Compound & Symmetry & System & Method & Remark & Result \\
\hline
B$_2$S$_2$Te & - & freestanding sheet, untwisted bilayer, S over a subsurface S site of the other layer & revPBE+D3(BJ) & - & DOS within ~0.2 eV of E$_F$ 0.289 states/eV per atom \\
Sr$_2$RuO$_2$S$_2$ & Imm2 & (001) biaxial strain, ε = +1% & DFT (PBEsol) & doubtful: the average over energy may be far from the value at the Fermi level itself, and can even change the other way & DOS within ~0.2 eV of E$_F$ 0.492 states/eV per atom \\
LaMg2 & Fd-3m & - & DFT (PBEsol) & - & DOS within ~0.2 eV of E$_F$ 0.929 states/eV per atom \\
NiCu$_3$ & P$\bar{6}$m2 & - & revPBE & - & DOS within ~0.2 eV of E$_F$ 0.508 states/eV per atom; Fermi-surface average of v$_F$ 5.468 10⁵ m/s \\